r²SCAN run on LiTlCdO3 (P21/m) finished: 6s-projected electron count per Tl site in the occupied bands = 0.8, centroid of the occupied Tl 6s PDOS (E_VBM = 0) = -5.06 eV, 6p-projected electron count per Tl site in the occupied bands = 0.8, centroid of the occupied Tl 6p PDOS (E_VBM = 0) = -2.93 eV, 4d-projected electron count per Cd site in the occupied bands = 9.9, centroid of the occupied Cd 4d PDOS (E_VBM = 0) = -6.57 eV
r2SCAN+U run on Cr3GeNa3O8 (R-3m) finished: 2p-projected electron count per O site in the occupied bands = 5.1, centroid of the occupied O 2p PDOS (E_VBM = 0) = -3.28 eV
r2SCAN+rVV10 run on C8H8ClIO (P21/c) finished: 2p-projected electron count per C site in the occupied bands = 2.8, centroid of the occupied C 2p PDOS (E_VBM = 0) = -4.83 eV, 1s-projected electron count per H site in the occupied bands = 0.6, centroid of the occupied H 1s PDOS (E_VBM = 0) = -5.88 eV, 2p-projected electron count per O site in the occupied bands = 4.8, centroid of the occupied O 2p PDOS (E_VBM = 0) = -4.30 eV
r2SCAN+rVV10 run on UO2I (Cmcm) finished: 5p-projected electron count per I site in the occupied bands = 5.1, centroid of the occupied I 5p PDOS (E_VBM = 0) = -1.60 eV
r2SCAN+rVV10 run on C11H10CdN2O5 (P-1) finished: 2p-projected electron count per N site in the occupied bands = 3.7, centroid of the occupied N 2p PDOS (E_VBM = 0) = -5.05 eV, 1s-projected electron count per H site in the occupied bands = 0.6, centroid of the occupied H 1s PDOS (E_VBM = 0) = -6.41 eV, 4d-projected electron count per Cd site in the occupied bands = 10, centroid of the occupied Cd 4d PDOS (E_VBM = 0) = -6.38 eV
r²SCAN run on BaPtGa2 (Cmcm) finished: 5p-projected electron count per Ba site in the occupied bands = 5.9, band center ε_5p − E_F of occupied Ba states = -13.86 eV, 5d-projected electron count per Pt site in the occupied bands = 9.0, band center ε_5d − E_F of occupied Pt states = -3.56 eV, 4s-projected electron count per Ga site in the occupied bands = 1.3, band center ε_4s − E_F of occupied Ga states = -6.20 eV
r²SCAN run on GaN2Ti7 (Fm-3m) finished: 3d-projected electron count per Ti site in the occupied bands = 2.8, band center ε_3d − E_F of occupied Ti states = -1.60 eV, 4s-projected electron count per Ga site in the occupied bands = 1.2, band center ε_4s − E_F of occupied Ga states = -7.03 eV, 4p-projected electron count per Ga site in the occupied bands = 2.8, band center ε_4p − E_F of occupied Ga states = -2.44 eV
r2SCAN+rVV10 run on C12H14O10 (P-1) finished: 2p-projected electron count per C site in the occupied bands = 2.5, centroid of the occupied C 2p PDOS (E_VBM = 0) = -4.71 eV, 1s-projected electron count per H site in the occupied bands = 0.6, centroid of the occupied H 1s PDOS (E_VBM = 0) = -5.98 eV, 2p-projected electron count per O site in the occupied bands = 4.7, centroid of the occupied O 2p PDOS (E_VBM = 0) = -3.48 eV